formula	space group	case	functional	vacancy-induced change in total magnetic moment [Bohr magnetons]
HfPt5Sn	#123	neutral Pt vacancy defect (Vac(Pt))	r²SCAN	0.00
Mg2NbN3	#14	neutral N vacancy defect (Vac(N))	r²SCAN	0.00
ordered Mg0.125Zn0.875O	#8	neutral O vacancy defect (Vac(O))	r²SCAN	0.00
Ca3VO4	#221	neutral vanadium vacancy defect (Va(V))	r2SCAN+U	1
CaLaMgFeO6	#7	neutral O vacancy defect (Vac(O))	r2SCAN+rVV10	1.95
CuCd2GaTe4	I-42m	neutral Cd vacancy	r²SCAN	0.00
Zn4Be16Se19	#82	neutral Zn vacancy defect (Vac(Zn))	r2SCAN+rVV10	1.91